Crystal & Space group & System & Functional & Surface energy [J/m²] \\
\hline
FeC6H2O4N2·2H2O & P-1 & (110) surface, ending in O over 2 H & r²SCAN+rVV10 & 0.3 \\